Simulation summary

We ran DFT-LDA on tetragonal Ga6P2As3Sb (space group P-4m2) and found that its volume of the unit cell (Z = 1) is 266.5 Å³.
We ran r2SCAN+rVV10 on triclinic Ba(AsF6)2 (space group P-1) and found that its volume of the unit cell (Z = 1) is 195.2 Å³.
We ran r2SCAN meta-GGA on orthorhombic KScZr2O6 (space group Amm2) and found that its volume of the unit cell is 282.4 Å³ and its number of formula units Z is 2.
We ran HSE06 hybrid DFT on LaY2ScO6 (space group Cm) and found that its volume of the unit cell is 277.8 Å³ and its number of atoms in the cell is 20.
When monoclinic Pb2MnVO6 (space group P2_1/m) is calculated with DFT (PBEsol), the volume of the unit cell (20 atoms) is 294.4 Å³.
We ran DFT (PBEsol) on monoclinic La3NPBi (space group P2_1/m) and found that its volume of the unit cell (Z = 2) is 357.2 Å³ and its volume per atom is 29.76 Å³.
We ran DFT (PBEsol) on tetragonal Ba5Zn4Ga (space group P4/mmm) and found that its volume of the unit cell is 317.7 Å³, its number of atoms in the cell is 10 and its volume per atom is 31.77 Å³.
When orthorhombic CsRb2CdF5 (space group Immm) is calculated with r2SCAN meta-GGA, the volume of the unit cell is 377.1 Å³, the number of formula units Z is 2 and the volume per atom is 20.95 Å³.
We ran GFN1-xTB (tight binding) on monoclinic ordered Hf0.25Ti0.75O2 (space group Cm) and found that its volume of the unit cell is 270.4 Å³, its number of atoms in the cell is 24 and its volume per atom is 11.27 Å³.
We ran r2SCAN meta-GGA on tetragonal Na6ZrO5 (space group I4mm) and found that its volume of the unit cell is 317.8 Å³, its number of atoms in the cell is 24 and its volume per atom is 13.24 Å³.
When orthorhombic RhBC3N3(CN) (space group Amm2) is calculated with r2SCAN meta-GGA, the volume of the unit cell (20 atoms) is 240.6 Å³ and the volume per atom is 12.03 Å³.
We ran GFN1-xTB (tight binding) on monoclinic ordered GaP0.25As0.5Sb0.25 (space group Pm) and found that its volume of the unit cell (8 atoms) is 198.5 Å³.